Computed values

Task: estimate the r²SCAN+U result for NaLi$_{3}$CrSbO$_{6}$ in No. 5.
Answer: total spin moment per formula unit 0.00 μB

Task: estimate the r2SCAN result for TlMn$_{3}$S$_{5}$ in No. 2.
Answer: total spin moment per formula unit 0.00 μB

Task: estimate the r²SCAN+rVV10 result for Rb$_{2}$Ge$_{2}$O$_{3}$ in No. 166.
Answer: total spin moment per formula unit 0.00 μB

Task: estimate the r2SCAN result for Tl$_{2}$Sc$_{6}$Sb$_{3}$Te$_{6}$ in No. 162.
Answer: total spin moment per formula unit 0.00 μB

Task: estimate the r²SCAN+rVV10 result for KCrSeTe in No. 160 (remark: another spin order may be lower).
Answer: total spin moment per formula unit 3.0 μB

Task: estimate the r²SCAN+rVV10 result for KSrN4 in C2/m.
Answer: total spin moment per formula unit 0.00 μB

Q: What does PBEsol give for LaNi4Si in Cmmm?
A: The total spin moment per formula unit is 0.00 μB.

Q: What does PBEsol give for TiIrCoAl in No. 47 (remark: another spin order may be lower)?
A: The total spin moment per formula unit is 0.86 μB.

Q: What does r2SCAN give for Fe$_{3}$Co$_{4}$Ge$_{2}$ in No. 164?
A: The total spin moment per formula unit is 14.62 μB.

Task: estimate the r²SCAN+rVV10 result for SiTe2 in P21/c.
Answer: total spin moment per formula unit 0.00 μB

Task: estimate the WC result for Sr2MnSnO6 in I4/m (remark: other calculations of this phase find no net moment).
Answer: total spin moment per formula unit 3.0 μB

Q: What does LDA give for Cs$_{2}$RbFeF$_{6}$ in No. 225 (remark: other calculations of this phase find no net moment)?
A: The total spin moment per formula unit is 5.0 μB.

Task: estimate the LDA result for FeBr2 in P42/mnm (remark: not the ground state).
Answer: total spin moment per formula unit 4.00 μB

Q: What does PBEsol+U+SOC give for GdAlH$_{6}$ in No. 166 (remark: other calculations of this phase find no net moment)?
A: The total spin moment per formula unit is 6.95 μB.

Q: What does r2SCAN give for KAgBi2O4 in C2/m?
A: The total spin moment per formula unit is 0.00 μB.

Task: estimate the r²SCAN+U result for nickel metaphosphate in No. 15.
Answer: total spin moment per formula unit 0.00 μB